{"compound": "La2FeTe", "space_group": "R-3m", "method": "PBEsol+DMFT", "largest lasting moment of a d shell in the paramagnet [μB]": 2.296, "largest instantaneous moment of a d shell [μB]": 2.573}
{"compound": "Mg3Zn4S5Se2", "space_group": "R3m", "method": "rev-vdW-DF2", "electron effective mass [electron masses]": 0.17}
{"compound": "spinel Ni2GeO4", "system": "+1% isotropic strain within the (001) plane", "method": "PBEsol0", "lowest optical phonon at the zone centre (negative if imaginary) [cm⁻¹]": 166.4}
{"compound": "Ni3GaAlSi4", "space_group": "Imm2", "system": "(100) slab, NSP calculation", "method": "r²SCAN", "work function [eV]": 4.79}
{"compound": "BaAl3Ge3", "space_group": "Pm-3n", "method": "r²SCAN", "states at the Fermi level [per eV per atom]": 0.14}
{"compound": "InB3P3As", "space_group": "P3m1", "method": "HSE06", "lowest optical phonon at the zone centre (negative if imaginary) [cm⁻¹]": 35.63}
{"compound": "Ag3In2(AsO4)3", "space_group": "C2/c", "method": "r²SCAN", "electrons per atom (filled shells, As 4s)": 0.6, "band centre from the valence band top (filled shells, As 4s) [eV]": -9.91, "electrons per atom (filled shells, As 4p)": 1.2, "band centre from the valence band top (filled shells, As 4p) [eV]": -6.17, "electrons per atom (filled shells, O 2p)": 5.0, "band centre from the valence band top (filled shells, O 2p) [eV]": -4.04}
{"compound": "SrMgZn2", "space_group": "Pnma", "method": "r²SCAN", "width of hyperbolic range [eV]": 0.00, "mean interband ε2 from 800 to 2500 nm": 42}
{"compound": "Ti4CuGaN2", "space_group": "P-6m2", "method": "r²SCAN", "density [g/cm³]": 5.79}
{"compound": "TiIrAgCu", "space_group": "F-43m", "method": "HSE06", "lowest optical phonon at the zone centre (negative if imaginary) [cm⁻¹]": 126.2}
{"compound": "Ca3(BO3)2", "space_group": "P-1", "method": "r²SCAN", "hole mass (at 17° from b) [m_e]": 1.1, "hole mass (at 20° from [1−1−1]) [m_e]": 1.7, "hole mass (at 9° from [111]) [m_e]": 11}
{"compound": "amorphous Ge38Te34Se28", "method": "r²SCAN with HSE06's shift", "remark": "a learned potential made the glass; this method failed a lab check: Tauc gap, between like materials", "computed Tauc gap [eV]": 0.711}
{"compound": "SnZrNb2S8", "space_group": "P2/m", "method": "r²SCAN", "density of states within about 0.4 eV of the Fermi level [states/eV per atom]": 0.424}
{"compound": "TlInGaBr3", "space_group": "P2_1/m", "method": "r²SCAN+rVV10", "electrons per atom (filled shells, Ga 4s)": 1.5, "band centre from the valence band top (filled shells, Ga 4s) [eV]": -5.08, "electrons per atom (filled shells, Ga 4p)": 1.4, "electrons per atom (filled shells, Br 4p)": 5.3, "band centre from the valence band top (filled shells, Br 4p) [eV]": -3.44}
{"compound": "31.6Al2O3–52.6GeO2–15.8ZrO2 glass (mol%)", "method": "r²SCAN with HSE06's shift", "remark": "a learned potential made the glass", "computed Tauc gap [eV]": 4.896, "refractive index at 633 nm": 1.806}
{"compound": "Ba4O3", "space_group": "R-3m", "method": "phonons alone in r²SCAN, at 300 K", "mean free path of electrons at 300 K in r2SCAN, with any correction for spin-orbit coupling [nm]": 4.3, "phonon-limited resistivity at 300 K in r2SCAN, with any correction for spin-orbit coupling [μΩ cm]": 83.29}
{"compound": "As35Te60Se5 glass", "method": "r²SCAN+rVV10", "remark": "a learned potential made the glass; this method failed its lab check; its conductivities tend to be low", "Allen-Feldman thermal conductivity (600 K) [W/(m K)]": 0.133}
{"compound": "ZrCuGe2", "space_group": "P4/nmm", "system": "(001) slab", "method": "r²SCAN", "surface energy [J/m²]": 1.48}
{"compound": "Ba2La4SO7", "space_group": "R3m", "method": "r²SCAN+SOC", "volume [Å³ per atom]": 21.6}
{"compound": "K6MgBr8", "space_group": "Fm-3m", "method": "r²SCAN+rVV10", "electron effective mass [electron masses]": 0.42}
{"compound": "NaLuO2", "space_group": "R-3m", "method": "r²SCAN", "magnetic moment [μB per atom]": 0.00}
{"compound": "C8H10CuN8O6", "space_group": "P-1", "method": "HSE06", "computed band gap [eV]": 3.28}
{"compound": "ScOBr", "space_group": "Pnma", "method": "HSE06", "computed least direct gap [eV]": 4.75, "computed band gap with spin-orbit coupling [eV]": 4.73}
{"compound": "PbS3", "space_group": "P2_1/m", "method": "r²SCAN+rVV10", "bulk modulus [GPa]": 20}
{"compound": "Pb3P4O13", "space_group": "P-1", "method": "r²SCAN", "bulk modulus [GPa]": 59}
{"compound": "Sr2HfTiO6", "space_group": "P4/mmm", "system": "under 5 GPa", "method": "PBEsol", "volume [Å³ per atom]": 12.5}
{"compound": "F-43m ZnSe(110) on P63/mmc MoSe2(0001)", "method": "r²SCAN+rVV10 with HSE06 band edges", "valence offset (film less substrate) [eV]": -0.75, "conduction offset (film less substrate) [eV]": 0.19}
{"compound": "InAlSe3", "space_group": "Cmc2_1", "method": "HSE06", "computed least direct gap [eV]": 2.09, "computed band gap with spin-orbit coupling [eV]": 1.95}
{"compound": "Rh2NiGa", "space_group": "P4/mmm", "method": "r²SCAN", "formation energy [eV per atom]": -0.39}
{"compound": "Lu5Ge3O", "space_group": "P6_3/mcm", "method": "r²SCAN", "colour CIELAB (L*)": 70, "colour CIELAB (a*)": 1, "colour CIELAB (b*)": -4, "colour CIELAB (C*)": 4}
{"compound": "PdGeF6", "space_group": "R-3", "method": "r²SCAN and HSE06", "strongest infrared line [cm-1]": 578, "strongest infrared line's intensity [km/mol]": 856, "total infrared intensity [km/mol]": 2231, "highest polar longitudinal frequency [cm-1]": 681}
{"compound": "Ta3Te2", "space_group": "I4/mmm", "method": "r²SCAN+rVV10", "barrier to sliding [meV/Å²]": 3.51, "barrier to sliding, at the harder gap if there are two [meV/Å²]": 3.51}